Calculated properties

We ran PET-OMat-S (machine-learned potential) on tetragonal Al3MoZr4 (#139) and found that its formation energy is -0.34 eV/atom.